Compound	Symmetry	Theory	Remark	Result
Sc2CuIn	P4/mmm, #123	r2SCAN meta-GGA	-	cell volume 78.64 Å³; number of formula units Z 1
MoO2(OH)2·H2O	Pc, #7	r2SCAN+rVV10	-	cell volume (Z = 2) 197.0 Å³
In2SeS	R3m	r2SCAN+D3(BJ)	-	cell volume (hexagonal axes) 670.2 Å³; number of formula units Z 6
CsRb3Ca2H8	Amm2, #38	DFT (PBEsol)	-	cell volume (28 atoms) 588.2 Å³
ordered In0.5Ga0.5S	I4/mcm, #140	PET-OMAD-S (machine-learned potential)	-	cell volume 357.4 Å³; number of atoms in the cell 16
SrFI	P4/nmm	DFT (PBE)	doubtful	cell volume (6 atoms) 180.7 Å³
ZrGeTe	P4/nmm, #129	r2SCAN+rVV10	-	cell volume (Z = 2) 130.5 Å³; volume per atom 21.75 Å³
Pb2HfTiO6	Pmm2	DFT (PBEsol)	-	cell volume 133.8 Å³; number of formula units Z 1
face-centered cubic palladium	-	PET-MAD-S 1.6 (machine-learned potential)	-	cell volume 59.56 Å³; number of atoms in the cell 4
AgAlSiTe2Se2	P1, #1	HSE06 hybrid DFT	-	cell volume 599.6 Å³; number of atoms in the cell 21
Cu2In2O2SSe	P4mm, #99	rev-vdW-DF2	-	cell volume (Z = 1) 125.7 Å³
MoW2C	Cmcm, #63	r2SCAN meta-GGA	-	cell volume (16 atoms) 207.8 Å³
Tl4Ta2S11	P-1	r2SCAN meta-GGA	-	cell volume 910.5 Å³; number of formula units Z 2
VMnAl2	F-43m, #216	SG4	-	cell volume 202.2 Å³; number of atoms in the cell 16; volume per atom 12.64 Å³
Cu2AgZn	P4/mmm, #123	AM05	-	cell volume 52.82 Å³; number of formula units Z 1
Ge3Te4	R-3m, #166	rev-vdW-DF2	-	cell volume (hexagonal axes) 581.4 Å³; number of atoms in the cell 21